Compound & Space group & Functional & Average distance from Rb to its 6 nearest neighbors [angstrom] \\
\hline
monoclinic Rb2TlInO4 & P2/m & r²SCAN & 2.846 \\